When ZrPd2Zn [Fm-3m] is calculated with r²SCAN, the energy above the hull (EAH) is 35 meV/atom, the cohesive energy of the solid is 4.51 eV/atom, the DOS(EF) is 0.57 per eV per atom, the unrenormalized Sommerfeld coefficient γ0 is 5.40 mJ/(mol K²) and the density is 9.41 g/cc.

We ran r²SCAN on Fe2CoCuN [P4/mmm] and found that its energy above the hull (EAH) is 158 meV/atom, its cohesive energy of the solid is 4.54 eV/atom, its DOS(EF) is 0.79 per eV per atom, its unrenormalized Sommerfeld coefficient γ0 is 9.25 mJ/(mol K²) and its density is 7.70 g/cc.

When Np3(SH)S5 [Cmc21] is calculated with r²SCAN, the energy above the hull (EAH) is 88 meV/atom, the cohesive energy of the solid is 4.94 eV/atom, the DOS(EF) is 0.40 per eV per atom, the unrenormalized Sommerfeld coefficient γ0 is 9.5 mJ/(mol K²), the density is 6.49 g/cc and the spin-orbit-corrected formation energy per atom is -1.601 eV/atom.

We ran r²SCAN on Sc4MgZnAl2 [R-3m] and found that its energy above the hull (EAH) is 0.0 meV/atom, its cohesive energy of the solid is 3.69 eV/atom, its DOS(EF) is 0.63 per eV per atom, its unrenormalized Sommerfeld coefficient γ0 is 11.84 mJ/(mol K²) and its density is 3.38 g/cc.

When Sc4CoZn3 [P4/mmm] is calculated with r²SCAN, the energy above the hull (EAH) is 3 meV/atom, the cohesive energy of the solid is 3.55 eV/atom, the DOS(EF) is 0.59 per eV per atom, the unrenormalized Sommerfeld coefficient γ0 is 11.20 mJ/(mol K²) and the density is 5.08 g/cc.

When LiMnI4 [P2/m] is calculated with r2SCAN+U+rVV10, the energy above the hull (EAH) is 74 meV/atom, the DOS(EF) is 0.49 per eV per atom, the unrenormalized Sommerfeld coefficient γ0 is 6.96 mJ/(mol K²), the density is 4.93 g/cc and the spin-orbit-corrected formation energy per atom is -0.806 eV/atom.

When Cr2Mn3Al [P4/mmm] is calculated with r²SCAN, the energy above the hull (EAH) is 44 meV/atom, the cohesive energy of the solid is 3.46 eV/atom, the DOS(EF) is 0.65 per eV per atom, the unrenormalized Sommerfeld coefficient γ0 is 9.24 mJ/(mol K²) and the density is 5.75 g/cc.

We ran r²SCAN on RhAu5 [Cm] and found that its energy above the hull (EAH) is 89 meV/atom, its cohesive energy of the solid is 3.67 eV/atom, its DOS(EF) is 0.44 per eV per atom, its unrenormalized Sommerfeld coefficient γ0 is 6.24 mJ/(mol K²), its density is 17.74 g/cc and its spin-orbit-corrected formation energy per atom is 0.079 eV/atom.

When MgAg2Au8 [C2/m] is calculated with r²SCAN, the energy above the hull (EAH) is 2 meV/atom, the cohesive energy of the solid is 3.35 eV/atom, the DOS(EF) is 0.25 per eV per atom, the unrenormalized Sommerfeld coefficient γ0 is 6.5 mJ/(mol K²), the density is 15.76 g/cc and the spin-orbit-corrected formation energy per atom is -0.187 eV/atom.

We ran r²SCAN on MgNi2Zn3 [P6/mmm] and found that its energy above the hull (EAH) is 44 meV/atom, its cohesive energy of the solid is 2.78 eV/atom, its DOS(EF) is 0.51 per eV per atom, its unrenormalized Sommerfeld coefficient γ0 is 7.14 mJ/(mol K²) and its density is 6.56 g/cc.

We ran r²SCAN on ScHfSnC [P-6m2] and found that its energy above the hull (EAH) is 54 meV/atom, its cohesive energy of the solid is 6.15 eV/atom, its DOS(EF) is 0.29 per eV per atom, its unrenormalized Sommerfeld coefficient γ0 is 2.76 mJ/(mol K²), its density is 8.30 g/cc and its spin-orbit-corrected formation energy per atom is -0.836 eV/atom.

We ran r²SCAN on Ca4Ag2O [I4/mmm] and found that its energy above the hull (EAH) is 97 meV/atom, its cohesive energy of the solid is 3.43 eV/atom, its DOS(EF) is 0.29 per eV per atom, its unrenormalized Sommerfeld coefficient γ0 is 4.76 mJ/(mol K²) and its density is 3.80 g/cc.

When Mg8Pt2Cu [Immm] is calculated with r²SCAN, the energy above the hull (EAH) is 57 meV/atom, the cohesive energy of the solid is 3.05 eV/atom, the DOS(EF) is 0.34 per eV per atom, the unrenormalized Sommerfeld coefficient γ0 is 8.7 mJ/(mol K²), the density is 5.36 g/cc and the spin-orbit-corrected formation energy per atom is -0.407 eV/atom.

When La6ZnSn2 [P-62m] is calculated with r²SCAN, the energy above the hull (EAH) is 6 meV/atom, the cohesive energy of the solid is 4.08 eV/atom, the DOS(EF) is 0.73 per eV per atom, the unrenormalized Sommerfeld coefficient γ0 is 15.48 mJ/(mol K²), the density is 6.48 g/cc and the spin-orbit-corrected formation energy per atom is -0.569 eV/atom.

When YPtZnAl2 [I4mm] is calculated with r²SCAN, the energy above the hull (EAH) is 58 meV/atom, the cohesive energy of the solid is 4.53 eV/atom, the DOS(EF) is 0.43 per eV per atom, the unrenormalized Sommerfeld coefficient γ0 is 5.10 mJ/(mol K²), the density is 7.26 g/cc and the spin-orbit-corrected formation energy per atom is -0.839 eV/atom.

We ran r2SCAN+U on SrCa7Mn6Fe2O24 [Amm2] and found that its energy above the hull (EAH) is 30 meV/atom, its DOS(EF) is 0.06 per eV per atom, its unrenormalized Sommerfeld coefficient γ0 is 5.6 mJ/(mol K²) and its density is 4.70 g/cc.

We ran r²SCAN on Cu2Ag7 [I4/mmm] and found that its energy above the hull (EAH) is 58 meV/atom, its cohesive energy of the solid is 3.04 eV/atom, its DOS(EF) is 0.26 per eV per atom, its unrenormalized Sommerfeld coefficient γ0 is 5.58 mJ/(mol K²) and its density is 10.18 g/cc.

We ran r²SCAN on Ti4Pd4Au [I4/mmm] and found that its energy above the hull (EAH) is 92 meV/atom, its cohesive energy of the solid is 4.77 eV/atom, its DOS(EF) is 0.90 per eV per atom, its unrenormalized Sommerfeld coefficient γ0 is 18.99 mJ/(mol K²), its density is 9.60 g/cc and its spin-orbit-corrected formation energy per atom is -0.495 eV/atom.

When Ba2LaCu6 [P6/mmm] is calculated with r²SCAN, the energy above the hull (EAH) is 80 meV/atom, the cohesive energy of the solid is 3.51 eV/atom, the DOS(EF) is 0.62 per eV per atom, the unrenormalized Sommerfeld coefficient γ0 is 13.14 mJ/(mol K²) and the density is 6.35 g/cc.

We ran r²SCAN on YZrZn2 [P4/mmm] and found that its energy above the hull (EAH) is 67 meV/atom, its cohesive energy of the solid is 3.48 eV/atom, its DOS(EF) is 0.66 per eV per atom, its unrenormalized Sommerfeld coefficient γ0 is 6.24 mJ/(mol K²) and its density is 6.33 g/cc.

When LaGaGe [Cc] is calculated with r²SCAN, the energy above the hull (EAH) is 8 meV/atom, the cohesive energy of the solid is 4.40 eV/atom, the DOS(EF) is 0.20 per eV per atom, the unrenormalized Sommerfeld coefficient γ0 is 1.38 mJ/(mol K²) and the density is 6.65 g/cc.

When La2Pt3Zn [Fmmm] is calculated with r²SCAN, the energy above the hull (EAH) is 53 meV/atom, the cohesive energy of the solid is 5.45 eV/atom, the DOS(EF) is 0.58 per eV per atom, the unrenormalized Sommerfeld coefficient γ0 is 8.16 mJ/(mol K²), the density is 11.37 g/cc and the spin-orbit-corrected formation energy per atom is -1.021 eV/atom.

When Y2In [P-62m] is calculated with r²SCAN, the energy above the hull (EAH) is 11 meV/atom, the cohesive energy of the solid is 4.03 eV/atom, the DOS(EF) is 0.63 per eV per atom, the unrenormalized Sommerfeld coefficient γ0 is 4.47 mJ/(mol K²) and the density is 5.47 g/cc.

We ran r²SCAN on ThRuAl [Pnma] and found that its energy above the hull (EAH) is 0.0 meV/atom, its cohesive energy of the solid is 5.96 eV/atom, its DOS(EF) is 0.49 per eV per atom, its unrenormalized Sommerfeld coefficient γ0 is 3.45 mJ/(mol K²), its density is 9.90 g/cc and its spin-orbit-corrected formation energy per atom is -0.694 eV/atom.

We ran r²SCAN on Ti2CoRh [P4/mmm] and found that its energy above the hull (EAH) is 0.0 meV/atom, its cohesive energy of the solid is 5.50 eV/atom, its DOS(EF) is 0.64 per eV per atom, its unrenormalized Sommerfeld coefficient γ0 is 6.04 mJ/(mol K²) and its density is 7.61 g/cc.

We ran r²SCAN on Sr2PdGe3 [Fmmm] and found that its energy above the hull (EAH) is 0.0 meV/atom, its cohesive energy of the solid is 3.97 eV/atom, its DOS(EF) is 0.36 per eV per atom, its unrenormalized Sommerfeld coefficient γ0 is 5.10 mJ/(mol K²) and its density is 5.64 g/cc.

When NpAgSb2 [P4/nmm] is calculated with r²SCAN, the energy above the hull (EAH) is 0.0 meV/atom, the cohesive energy of the solid is 3.70 eV/atom, the DOS(EF) is 0.17 per eV per atom, the unrenormalized Sommerfeld coefficient γ0 is 1.60 mJ/(mol K²), the density is 9.64 g/cc and the spin-orbit-corrected formation energy per atom is -0.577 eV/atom.

When Nb2V5Mo4 [P-1] is calculated with r²SCAN, the energy above the hull (EAH) is 72 meV/atom, the cohesive energy of the solid is 5.39 eV/atom, the DOS(EF) is 0.98 per eV per atom, the unrenormalized Sommerfeld coefficient γ0 is 25.4 mJ/(mol K²) and the density is 8.32 g/cc.

We ran r2SCAN+rVV10 on Ta3WSe2S6 [Imm2] and found that its energy above the hull (EAH) is 19 meV/atom, its cohesive energy of the solid is 5.83 eV/atom, its DOS(EF) is 0.25 per eV per atom, its unrenormalized Sommerfeld coefficient γ0 is 7.1 mJ/(mol K²), its density is 7.54 g/cc and its spin-orbit-corrected formation energy per atom is -1.046 eV/atom.

When CoNi6Ga [P4/mmm] is calculated with r²SCAN, the energy above the hull (EAH) is 11 meV/atom, the cohesive energy of the solid is 4.57 eV/atom, the DOS(EF) is 0.69 per eV per atom, the unrenormalized Sommerfeld coefficient γ0 is 13.04 mJ/(mol K²) and the density is 9.19 g/cc.

We ran r²SCAN on La3AgSn3 [C2/m] and found that its energy above the hull (EAH) is 27 meV/atom, its cohesive energy of the solid is 4.30 eV/atom, its DOS(EF) is 0.46 per eV per atom, its unrenormalized Sommerfeld coefficient γ0 is 7.63 mJ/(mol K²), its density is 7.02 g/cc and its spin-orbit-corrected formation energy per atom is -0.811 eV/atom.

We ran r²SCAN on YMgAu4Ga2 [R-3m] and found that its energy above the hull (EAH) is 55 meV/atom, its cohesive energy of the solid is 3.70 eV/atom, its DOS(EF) is 0.33 per eV per atom, its unrenormalized Sommerfeld coefficient γ0 is 6.32 mJ/(mol K²), its density is 11.58 g/cc and its spin-orbit-corrected formation energy per atom is -0.555 eV/atom.